When Sm4N2S3 in #12 is calculated with DFT-r2SCAN, the Sm RMS displacement per axis at 298 K is 0.074 angstrom, the N RMS displacement per axis at 298 K is 0.081 angstrom and the S RMS displacement per axis at 298 K is 0.090 angstrom. We ran r2SCAN+rVV10 with HSE06 band edges on a CaF2 (111)/ε-GaSe (0001) junction and found that its valence-band offset (CaF2 minus GaSe) is -4.03 eV and its conduction-band offset (CaF2 minus GaSe) is 3.68 eV. We ran DFT-r2SCAN on HfCo2Si2 in #139 and found that its density of states at the Fermi level with spin-orbit coupling is 0.40 per eV per atom and its cohesive energy per atom with spin-orbit coupling (SOC) is 5.60 eV per atom. When GdNi2P2 in #139 is calculated with DFT-PBEsol, the current-weighted electron mean free path at 300 K is 9.8 nm and the absolute value of the transport spin polarization is 0.0 %.